DFT results

MgTi2Rh3 [P4/mmm] was studied in HSE06, where its conventional cell volume (Z = 1) equals 88.35 Å³ and its volume per atom equals 14.73 Å³. Within r2SCAN, TbNiGe₃ [Cmmm, orthorhombic] is found to have a conventional cell volume (20 atoms) of 357.2 Å³.